Simulation summary

| formula | space group | method | result |
|---|---|---|---|
| Ca2Rh2Al | Immm | DFT-r2SCAN | ħω_p 4.9 eV; root-mean-square Fermi velocity 0.65 ×10⁶ m/s; total DOS at the Fermi level (both spins) 0.43 per eV per atom; electron-phonon interaction constant λ<sub>el</sub>-ph 0.26; transport EPC parameter 0.27; phonon energy at 50% of the integrated transport EPC strength λ<sub>tr</sub> 12 meV |
| La<sub>2</sub>CuFeO<sub>6</sub> | P2<sub>1</sub>/c | r2SCAN+U | number of 5d electrons per lanthanum atom in filled states 1.1; band center ε_5d − E<sub>VBM</sub> of occupied La states -3.22 eV; number of 4f electrons per lanthanum atom in filled states 0.2; band center ε_4f − E<sub>VBM</sub> of occupied La states -2.35 eV; number of 3d electrons per copper atom in filled states 9.0; band center ε_3d − E<sub>VBM</sub> of occupied Cu states -4.67 eV |
| Ta<sub>5</sub>WCo<sub>4</sub> | P4/mmm | DFT-HSE06 | calculated band-gap energy 0.00 eV |
| SrAcCrO<sub>4</sub> | I4mm | r2SCAN with spin–orbit coupling | orbital contribution to the Cr magnetic moment with spins oriented along the c axis -0.021 μ_B; orbital moment μ<sub>L</sub> of Cr with magnetisation parallel to [1 −1 0] -0.026 μ_B |